First-principles data

Zr3Cu2Pd2Si2 (space group Amm2) by SevenNet-l3i5 (machine-learned potential) → unit cell volume 294.9 Å³, number of formula units Z 2, volume per atom 16.38 Å³
BaSn2Te2Se (space group I4/mmm) by r2SCAN+rVV10 → unit cell volume 402.1 Å³, number of formula units Z 2, volume per atom 33.51 Å³
CoPdCu4Zn6 (space group I4/mmm) by r2SCAN → unit cell volume (24 atoms) 300.9 Å³, volume per atom 12.54 Å³
tetragonal HfAu5Al4 (space group P4/mmm) by PBEsol → unit cell volume 165.2 Å³, number of atoms in the cell 10
BaSrTi2O6 (space group Amm2) by PBEsol → unit cell volume (20 atoms) 244.5 Å³
rhombohedral Ti8N5 (space group R-3m) by r2SCAN → unit cell volume (hexagonal axes) 447.7 Å³, number of atoms in the cell 39
tetragonal Sn2GeSi (space group I-42d) by GAM → unit cell volume 475.0 Å³, number of formula units Z 4, volume per atom 29.69 Å³
tetragonal NaLiSc2Te4 (space group P4/mmm) by r2SCAN → unit cell volume 211.7 Å³, number of formula units Z 1